DFT results

r2SCAN+rVV10 gives GaNaP2Sn in R3m, #160 a magnetic moment of 0.00 μB/formula unit.

r²SCAN gives Gd2HgO4 in C2/m, #12 a total spin moment per formula unit of 0.00 μB.

r²SCAN gives ThCoAsH2 in P63/mmc a net moment of 0.00 μB/formula unit.

HSE06 predicts that B2HfO6Sr in R-3, #148 has a total spin moment per formula unit of 0.00 μB.

PBEsol gives Fe7Ni5Pt2 in P4/mmm, #123 (remark: another spin order may be lower) a magnetic moment of 22.44 μB/formula unit.

MS-PBEl gives Au3V in P63/mmc, #194 (remark: not the ground state) a net moment per formula unit of 2.86 μB.

r2SCAN+U+rVV10 predicts that CuCrO4 in Imma has a net magnetic moment per f.u. of 0.00 μB.

r²SCAN predicts that Ba3Be2O9Si2 in C2, #5 has a magnetic moment of 0.00 μB/formula unit.

r2SCAN+rVV10 predicts that Cl6Cs2LiW in Fm-3m, #225 has a total magnetization of 0.00 μB per formula unit.

LAK gives Mn2NiMg3 in P4/mmm (remark: another spin order may be lower) a total magnetic moment of 8.02 μB per formula unit.

PBEsol gives RuNiAg2 in P4/mmm a magnetic moment per formula unit of 0.00 μB.

r2SCAN+rVV10 gives Am2Cl8O in Immm, #71 a total spin moment per formula unit of 0.00 μB.

r²SCAN predicts that H6Mg2Sr in P4/mmm, #123 has a magnetic moment of 0.00 μB/formula unit.

r²SCAN gives Li4O5Si in P21/m, #11 a net magnetic moment of 0.00 μB per formula unit.

r²SCAN gives GaHf11N12 in P-6m2 a magnetic moment per formula unit of 0.00 μB.

r2SCAN+rVV10 gives Sr3SbBr3 in Pm-3m a total magnetic moment per formula unit of 0.00 μB.